amorphous Si0.59Mg0.41O1.137N0.302 by r²SCAN+rVV10 (remark: a learned potential made the glass) → mass density ρm 2.818 g/cm^3, Young modulus 119.829 GPa, mean coordination of the cations 4.335, mean bond length ⟨d⟩ 1.846 angstrom, formation energy per atom (E_form) -2.564 eV/atom
MgZr2N3 (Immm, No. 71) by r²SCAN, from the optical spectrum → free-carrier plasma frequency ωp 5.06 eV
CsRb2MnO4 (I-4, No. 82) by HLE17 → net magnetization 0.25 μB/atom
MnCoPd6 (P4/mmm, No. 123) by DFT (r2SCAN) → net magnetization 1.03 μB/atom